Computed values

When B19 VPt is calculated with r2SCAN, the volume of the unit cell is 56.06 Å³, the number of atoms in the cell is 4 and the volume per atom is 14.02 Å³.
When Y2Cu3Ag [No. 99] is calculated with r2SCAN, the unit cell volume is 110.4 Å³, the number of formula units Z is 1 and the volume per atom is 18.40 Å³.